At the strained cells' stresses (r²SCAN+rVV10) level, BaSrBiI (space group R3m) (temperature: 900, bands: hse06, carriers: electrons, doping: 19) shows a P-wave modulus M as provided to AMSET of 41 GPa.

According to strained cells' stresses (r²SCAN+rVV10), CuSbTeSe (space group Pnma) (temperature: 600, bands: hse06, carriers: electrons, doping: 19) has a P-wave modulus M as provided to AMSET of 73 GPa.

According to strained cells' stresses (r²SCAN), SiC4 (space group Pn-3m) (temperature: 900, bands: hse06, carriers: holes, doping: 19) has a P-wave modulus M as provided to AMSET of 122 GPa.